Simulation summary

ordered Sc1.5Al0.5N (#194); r²SCAN; κ-weighted median phonon MFP (r2SCAN, BTE, 300 K) 23.1 nm; r2SCAN BTE 4ph share of heat-carrying phonon scattering at T = 300 K 7.4 %; r2SCAN gain in phonon thermal conductivity at 300 K with all elements monoisotopic 0.03 %
ordered InSb0.875As0.125 (#216); r²SCAN; κ-weighted median phonon MFP (r2SCAN, BTE, 300 K) 279.5 nm; r2SCAN BTE 4ph share of heat-carrying phonon scattering at T = 300 K 17.0 %
InSb3Se6 (#11); r2SCAN+rVV10; κ-weighted median phonon MFP (r2SCAN, BTE, 300 K) 13.2 nm; κ_L (avg., isotopically pure, 300 K, r2SCAN-BTE) 1.05 W/mK; r2SCAN BTE 4ph share of heat-carrying phonon scattering at T = 300 K 9.0 %; phonon thermal conductivity κ_ph in the direction where it is highest, from the Boltzmann equation with r2SCAN at 300 K 1.99 W/mK
CdHg2Te3 (#9); r2SCAN+rVV10; κ-weighted median phonon MFP (r2SCAN, BTE, 300 K) 17.4 nm; r2SCAN BTE 4ph share of heat-carrying phonon scattering at T = 300 K 43.6 %; increase in lattice thermal conductivity on isotopic purification at 300 K (dispersion-corrected r2SCAN) 0.1 %
SrGe4O9 (#150); r²SCAN; κ-weighted median phonon MFP (r2SCAN, BTE, 300 K) 4.3 nm; r2SCAN BTE 4ph share of heat-carrying phonon scattering at T = 300 K 13.2 %